DFT results

NbZrSc<sub>2</sub>Ge<sub>2</sub> (P-4m2, #115); HSE06; density of states within about 0.2 eV of the Fermi level 0.524 states/eV per atom; shear modulus (Hill average) 57.70 GPa; Young's modulus (Hill average) 147.3 GPa; elastic constant C11 148.5 GPa; elastic constant C12 105.5 GPa; elastic constant C13 63.20 GPa
BiLi<sub>3</sub>Te<sub>4</sub> (I4/mmm, #139); PBEsol (remark: doubtful); density of states within about 0.2 eV of the Fermi level 0.844 states/eV per atom